DFT results

| formula | space group | method | max. long-lived d moment (PM state) [Bohr magnetons] | instantaneous d-shell moment (maximum over sites) [Bohr magnetons] | effective mass enhancement |
|---|---|---|---|---|---|
| Zr2CoIn8 | P4/mmm | PBEsol+DMFT | 0.102 | 1.363 | 1.091 |
| Sc6NiGa5 | Cmmm | PBEsol+DMFT | 0.267 | 1.042 | 1.182 |